{"formula": "δ-AuSn", "xc": "PW91", "cell volume V (4 atoms) [Å³]": 95.74}